DFT results

Within MACE-MPA-0+D3(BJ) (machine-learned potential), KLiO (space group F-43m) is found to have a unit-cell volume of 195.5 Å³ and a number of formula units Z of 4. Ta4Ir (space group I4/m) was studied in BEEF-vdW, where its conventional cell volume (10 atoms) equals 174.5 Å³. Within DFT (r2SCAN), LaAu2Ag2 (space group I4/mmm) is found to have a cell volume V of 221.4 Å³ and a number of formula units Z of 2. C20H28I2O4 (space group P21/c) was studied in r2SCAN+D3(BJ), where its unit cell volume equals 1095 Å³, its number of formula units Z equals 2 and its volume per atom equals 10.14 Å³. TaV2SiC4 (space group P3m1) was studied in PET-OMAD-S (machine-learned potential), where its unit cell volume (Z = 1) equals 93.35 Å³. TiMo2Sb (space group P42/mmc) was studied in r2SCAN+D3(BJ), where its cell volume V equals 130.5 Å³ and its number of atoms in the cell equals 8. Within DFT (r2SCAN), NaSrP (space group P-62m) is found to have a unit cell volume (Z = 3) of 228.2 Å³ and a volume per atom of 25.35 Å³. MgCdB4 (space group Pmmm) was studied in SevenNet-0 (machine-learned potential), where its unit cell volume equals 62.53 Å³ and its number of formula units Z equals 1. Within r2SCAN+rVV10, ZrZnCu4 (space group F-43m) is found to have a unit-cell volume of 321.7 Å³ and a number of formula units Z of 4. Cu2InGaO4 (space group P-3m1) was studied in DFT-PBE, where its unit cell volume equals 102.9 Å³ and its number of formula units Z equals 1. MgCdIn3AlO8 (space group R3m) was studied in DFT-PBEsol, where its cell volume V (hexagonal axes) equals 526.9 Å³ and its number of formula units Z equals 3. Zr2Se3Te (space group C2/m) was studied in HSE06+D3, where its cell volume equals 660.0 Å³ and its number of atoms in the cell equals 24. Within DFT-PBEsol, In5P3As2 (space group I-4m2) is found to have a unit-cell volume of 529.4 Å³ and a number of atoms in the cell of 20. Within PET-OMAD-S (machine-learned potential), anatase-type ZrO2 (space group I41/amd) is found to have a unit cell volume (Z = 4) of 169.9 Å³ and a volume per atom of 14.16 Å³. YNbO4 (space group C2/m) was studied in r2SCAN+D3(BJ)-ATM, where its conventional cell volume equals 365.2 Å³, its number of formula units Z equals 4 and its volume per atom equals 15.22 Å³. Within r2SCAN+rVV10, GaSnNO4 (space group Pmn21) is found to have a unit-cell volume (70 atoms) of 862.4 Å³.